Simulation summary

Crystal & Space group & System & Theory & Remark & Result \\
\hline
Ho$_2$C$_2$Te & C2/c, no. 15 & temperature: 300, mass of: Ho, mass: 232.0 & Boltzmann equation in r2SCAN, with Ho's mass set to 232 & without scattering by electrons; metallic, and in good metals electrons carry most of the heat; the lattice part leaves out scattering by electrons, so may be too high & directionally averaged κ$_L$ at 300 K from the r2SCAN phonon BTE with one element's mass altered 1.80 W m-1 K-1; r2SCAN Boltzmann-transport lattice thermal conductivity κ$_l$ along the best-conducting direction at 300 K after mass substitution on one element 2.05 W m-1 K-1; r2SCAN BTE phonon thermal conductivity κ$_{ph}$ in the direction of poorest heat conduction at 300 K, with one element assigned a different mass 1.52 W m-1 K-1; r2SCAN-BTE phonon thermal conductivity anisotropy factor (highest/lowest direction) at 300 K after changing the atomic mass of one element 1.35; κ$_{lat}$ (avg., isotopically pure, 300 K, r2SCAN-BTE, mass of one element modified) 1.82 W m-1 K-1; r2SCAN phonon thermal conductivity in the a direction at 300 K from Boltzmann transport theory with one element's mass artificially altered 1.94 W m-1 K-1 \\
CdBeSe2 & I-42d & temperature: 300, mass of: Cd, mass: 200.6 & Boltzmann equation in r2SCAN, with Cd's mass set to 200.6 & - & directionally averaged κ$_L$ at 300 K from the r2SCAN phonon BTE with one element's mass altered 5.42 W m-1 K-1; r2SCAN Boltzmann-transport lattice thermal conductivity κ$_l$ along the best-conducting direction at 300 K after mass substitution on one element 5.74 W m-1 K-1; r2SCAN BTE phonon thermal conductivity κ$_{ph}$ in the direction of poorest heat conduction at 300 K, with one element assigned a different mass 4.80 W m-1 K-1; r2SCAN-BTE phonon thermal conductivity anisotropy factor (highest/lowest direction) at 300 K after changing the atomic mass of one element 1.20; κ$_{lat}$ (avg., isotopically pure, 300 K, r2SCAN-BTE, mass of one element modified) 5.56 W m-1 K-1; average phonon linewidth-to-frequency ratio at 300 K from the r2SCAN Boltzmann transport equation with the mass of one element modified 1.16 % \\
Sc$_2$SeS$_2$ & Immm, no. 71 & temperature: 300, grain: 20, mass of: Sc, mass: 167.3 & Boltzmann equation in r2SCAN+rVV10, with Sc's mass set to 167.3 & - & directionally averaged κ$_L$ at 300 K from the r2SCAN phonon BTE with one element's mass altered 6.38 W m-1 K-1; r2SCAN Boltzmann-transport lattice thermal conductivity κ$_l$ along the best-conducting direction at 300 K after mass substitution on one element 7.52 W m-1 K-1; r2SCAN BTE phonon thermal conductivity κ$_{ph}$ in the direction of poorest heat conduction at 300 K, with one element assigned a different mass 4.62 W m-1 K-1; r2SCAN-BTE phonon thermal conductivity anisotropy factor (highest/lowest direction) at 300 K after changing the atomic mass of one element 1.63; κ$_{lat}$ (avg., isotopically pure, 300 K, r2SCAN-BTE, mass of one element modified) 6.41 W m-1 K-1; average phonon linewidth-to-frequency ratio at 300 K from the r2SCAN Boltzmann transport equation with the mass of one element modified 1.99 % \\
AlBN2 & I-42d & temperature: 300, grain: 20, mass of: B, mass: 27.0 & Boltzmann equation in r2SCAN, with B's mass set to 27 & - & directionally averaged κ$_L$ at 300 K from the r2SCAN phonon BTE with one element's mass altered 85.22 W m-1 K-1; r2SCAN Boltzmann-transport lattice thermal conductivity κ$_l$ along the best-conducting direction at 300 K after mass substitution on one element 90.97 W m-1 K-1; r2SCAN BTE phonon thermal conductivity κ$_{ph}$ in the direction of poorest heat conduction at 300 K, with one element assigned a different mass 73.70 W m-1 K-1; r2SCAN-BTE phonon thermal conductivity anisotropy factor (highest/lowest direction) at 300 K after changing the atomic mass of one element 1.23; κ$_{lat}$ (avg., isotopically pure, 300 K, r2SCAN-BTE, mass of one element modified) 93.52 W m-1 K-1; average phonon linewidth-to-frequency ratio at 300 K from the r2SCAN Boltzmann transport equation with the mass of one element modified 0.30 % \\
In2Te2S & Cc & temperature: 300, mass of: S, mass: 127.6 & Boltzmann equation in r2SCAN+rVV10, with S's mass set to 127.6 & - & directionally averaged κ$_L$ at 300 K from the r2SCAN phonon BTE with one element's mass altered 1.80 W m-1 K-1; r2SCAN Boltzmann-transport lattice thermal conductivity κ$_l$ along the best-conducting direction at 300 K after mass substitution on one element 2.29 W m-1 K-1; r2SCAN BTE phonon thermal conductivity κ$_{ph}$ in the direction of poorest heat conduction at 300 K, with one element assigned a different mass 1.37 W m-1 K-1; r2SCAN-BTE phonon thermal conductivity anisotropy factor (highest/lowest direction) at 300 K after changing the atomic mass of one element 1.67; κ$_{lat}$ (avg., isotopically pure, 300 K, r2SCAN-BTE, mass of one element modified) 1.81 W m-1 K-1; average phonon linewidth-to-frequency ratio at 300 K from the r2SCAN Boltzmann transport equation with the mass of one element modified 1.90 % \\